DFT results

Compound; Symmetry; Functional; cV(298 K) [kJ/(kg K)]
tetragonal AuCsI3 perovskite; I4/mmm; r2SCAN+rVV10; 0.173
SrMn(SeO4)2; R-3; r2SCAN+U; 0.522
Sm3SbO3; C2/m; r2SCAN; 0.247
Li2EuGeS4; I-42m; r2SCAN; 0.481
PtFeTi2Sb2; I-42d; r2SCAN; 0.234
rocksalt KCl; Fm-3m; r2SCAN+rVV10; 0.648
BaLaGa3O7; Cmm2; r2SCAN; 0.393
Mg4SrBa3F16; Cm; r2SCAN; 0.573
NbFe3Ba3Si2O14; P321; r2SCAN+U; 0.449
GeSbP; Pm; r2SCAN+rVV10; 0.304
AgCd2InSe4; I-42m; r2SCAN+rVV10; 0.252
hexagonal NiSe; -; r2SCAN; 0.345
CuCdCl4·4H2O; P-1; r2SCAN+rVV10; 0.705
Cs3Pb2C3O9I; C2/m; r2SCAN; 0.288
CrInMgO4; P4_122; r2SCAN+U; 0.512
CaGe2NbO7; C2; r2SCAN; 0.521
bridgmanite (MgSiO3); -; r2SCAN; 0.800
SnMgTeO6; P-31c; r2SCAN; 0.436
In2Se3; Cc; r2SCAN+rVV10; 0.256
NbNaO2; P6_3/mmc; r2SCAN; 0.517
CaCl2O4; Ccce; r2SCAN+rVV10; 0.780
ZrO2; Pnma; r2SCAN; 0.452